KZnAs (P63/mmc) by HSE06+SOC → undoped Seebeck coefficient with scattering by density of states (600 K) -921 μV/K, undoped Seebeck coefficient with scattering by density of states (900 K) -635 μV/K
SrAu$_2$SnSe$_4$ (I222) by HSE06+SOC → undoped Seebeck coefficient with scattering by density of states (900 K) 118 μV/K